First-principles data

Within r²SCAN+U, NpCoCa2O6 (P21/c) is found to have a cobalt site moment of 2.58 Bohr magnetons and a neptunium site moment of 1.12 Bohr magnetons.